Computed values

Q: What does SevenNet-l3i5 (machine-learned potential) give for Mg3VNi4 in R-3m (-1.6% uniaxial strain along [11-20])?
A: The E_strained − E_unstrained is 1.078 meV/atom and the σ_uniaxial (tensile > 0) is -1.549 GPa.

Task: estimate the r²SCAN result for Nb1 Ti3 Zn2 in No. 65.
Answer: enthalpy of formation -0.13 eV per atom

Q: What does r²SCAN give for La2 Sr1 Zn6 in No. 191?
A: The La quadrupolar coupling magnitude is 4.46 MHz, the highest zero-field quadrupole resonance frequency of the La nuclei is 0.956 MHz, the zinc electric field gradient (V_zz) is 8.67 ×10²¹ V/m², the EFG asymmetry parameter η at the Zn site is 0.22, the Zn quadrupolar coupling magnitude is 25.6 MHz and the highest zero-field quadrupole resonance frequency of the Zn nuclei is 7.60 MHz.

Task: estimate the HSE06 result for Hf1 N2 S1 Ti1 in No. 107 (+1% biaxial strain in the (001) plane).
Answer: unit cell dimension a 3.908 Å, lattice parameter c 12.05 Å, crystal density 5.167 g/cc, average nearest-neighbor distance 2.094 Å, shortest bond length from Ti to its first coordination sphere 2.048 Å and longest Ti–neighbour distance in the first coordination sphere 2.224 Å

Q: What does r²SCAN+U give for cerous bromide in No. 176?
A: The shear elastic modulus is 15.0 GPa, the elastic modulus (E) is 38.5 GPa, the negative ratio of transverse to axial strain is 0.28, the crystal density is 5.03 g/cc, the bulk modulus of elasticity is 26.7 GPa and the universal elastic anisotropy index is 1.4.
When it is measured, the density is 5.1 g/cm³ (single crystal).

Task: estimate the PBEsol result for the (217) Mo5 Re4 Ti2 W3 surface in No. 123.
Answer: electron work function 4.24 eV

Q: What does r²SCAN give for Cu2 Pd3 Zn1 in No. 164?
A: The ε′(633 nm) is -10 and the optical dielectric constant (imaginary part, 633 nm) is 22.

Task: estimate the r²SCAN result for Al1 Co1 Fe1 Ge1 in No. 99.
Answer: m(Fe) -0.21 μB and m(Co) 0.67 μB

Task: estimate the r²SCAN result for C2 O1 Ti4 in No. 12.
Answer: bulk modulus 193 GPa

Task: estimate the r²SCAN+rVV10 result for olivine-type Mn2GeTe4.
Answer: 3d-projected local density of states at the Fermi level per eV per manganese atom 0.067, 4s-projected local density of states at the Fermi level per eV per germanium atom 0.073, 4p-projected local density of states at the Fermi level per eV per germanium atom 0.011, 5s-projected local density of states at the Fermi level per eV per tellurium atom 0.002 and 5p-projected local density of states at the Fermi level per eV per tellurium atom 0.12

Task: estimate the r²SCAN + spin-orbit coupling result for holes in F8 Ti1 Zn2 in No. 12.
Answer: thermopower at 300 K for a doping level of 1e+18 cm⁻³ 770 μV/K, thermopower at 300 K for a doping level of 1e+19 cm⁻³ 571 μV/K, thermopower at 300 K for a doping level of 1e+20 cm⁻³ 373 μV/K and thermopower at 300 K for a doping level of 1e+21 cm⁻³ 175 μV/K

Task: estimate the HSE06 result for BaYb2Mo4O16 in C2/c.
Answer: calculated minimum direct band gap 4.17 eV